r2SCAN predicts that Al$_{8}$Rh$_{2}$Mn (Immm) has a unit cell volume of 324.5 Å³ and a number of formula units Z of 2.